Simulation summary

1. La3Cu3Sb4 in I-43d: AMSET without the carriers' screening of phonons (r²SCAN's bands fitted to HSE06's, with spin-orbit coupling) mobility of electrons at 300 K by AMSET 587 cm²/(V s), peak power factor with electrons at 300 K by AMSET 26.4 μW/(cm K²), Seebeck coefficient with 10¹⁹ electrons per cm³ at 300 K by AMSET -193 μV/K, peak figure of merit with electrons at 300 K for an assumed lattice 0.52, mobility of electrons at 300 K by AMSET along the second-best axis 587 cm²/(V s), rate at which polar phonons scatter electrons in the pure crystal at 300 K 11.6 per ps